Calculated properties

formula; space group; case; theory; remark; result; expt.
FePt₂; Cmcm; -; r²SCAN; -; "L* 84; CIELAB red-green coordinate a* 0.00; b* coordinate in CIELAB colour space 2; chroma (C*ab) 2"; -
Ca₂LaRh; Cmcm; (001) surface, top layer Ca, then LaRh; r²SCAN; -; surface formation energy 0.58 J/m^2; -
ZnTa₂O₆; C2; -; HSE; -; computed energy band gap 5.53 eV; ZnTa2O6 (Pbcn): band gap = 4.36 eV
K₂MgMo₂O₈·2H₂O; P1̄; -; r²SCAN; -; "hole effective mass at 14 degrees from the crystallographic a direction 5.3 m0; hole effective mass mh* at 16° to the [111] axis 9.7 m0; hole effective mass mh* at 2° to the [011̄] axis 40 m0"; -
AlGe; P-1; -; r²SCAN; -; total magnetic moment per atom 0.00 μ_B/atom; -
K₂SnMg₂Te₄; C2/m; -; r²SCAN; doubtful; CBM effective mass 0.59 m0; -
Cu₅ScO₄; Pmma; -; r²SCAN; -; E_form -1.27 eV/atom; -
BiCrTaO₆; Cmm2; -; r2SCAN+U; -; bulk modulus B 192 GPa; -
Pd₃Sn₂Sb; Cmcm; -; r²SCAN; -; "average Bader charge of Pd -0.56 e; average Bader charge of Sn 0.64 e; average Bader charge of Sb 0.39 e"; -
Dy₂Zn(SO₄)₂(TeO₃)₂; P1̄; evaluated at temperature T = 300 K; r²SCAN; -; median group velocity vg of the heat carriers 2.3 km s⁻¹; -
BaY₂ZnS₅; I4/mcm; -; r2SCAN shifted to the HSE06 gap; -; "computed E_onset − Eg 0.86 eV; lowest photon energy with direct absorption coefficient α_dir ≥ 10 μm⁻¹ 3.51 eV; absorption coefficient at 589 nm from direct transitions 0.00 per μm; maximum theoretical PV efficiency for a 0.5-micrometer-thick absorber (direct absorption only) 4.9 %"; -
BaCuO₂; Cmcm; -; r2SCAN + SOC; -; "mL(Cu) with the spin axis along [1 0.01 0] 0.017 μ_B; mL(O) with the spin axis along [1 0.01 0] -0.001 μ_B; orbital moment of Cu for c-axis magnetisation 0.035 μ_B; orbital moment of O for c-axis magnetisation -0.002 μ_B"; -
BaSiN₂; Cmce; vacancy on the N sublattice, at (0, 0.1, 0.42), Wyckoff 8f; r2SCAN with HSE06 band edges; -; "zero-phonon line (ZPL) for hole capture at q = 0 2.99 eV; relaxation energy E_rel (hole capture, initial charge 0) 0.89 eV; mean phonon energy of the q → q + 1 hole-capture transition with q = 0 58 meV; lower-bound estimate of the Huang–Rhys parameter S for hole trapping in charge state 0 15.4; classical NMP hole-capture barrier (initial charge state 0) 1.24 eV; emission peak energy for radiative hole capture in charge state 0 2.10 eV"; -
ErNi₂Ge₂; I4/mmm; -; r²SCAN; -; "electrical resistivity along the a axis at 300 K 30 micro-ohm cm; resistivity ρc at T = 300 K 16 micro-ohm cm"; -
RbSnP; P3m1; -; GGA-PBEsol; doubtful; "mean electronic dielectric constant ε∞ 9.502; static refractive index n(0) averaged over directions 3.083"; -
VSnIrS6; Cm; -; r2SCAN+D3(BJ); -; E_form -0.72 eV/atom; -